r²SCAN predicts that Sc2TiPd3 (Cmmm) (remark: elastically unstable) has a ρ of 7.30 g/cc.
r²SCAN gives Ni2Cu3 (Immm) an a-axis lattice constant of 2.500 Å, a lattice constant b of 3.512 Å, a unit-cell parameter c of 12.54 Å, a ρ of 9.289 g/cc and an avg. NN distance r_NN of 2.465 Å.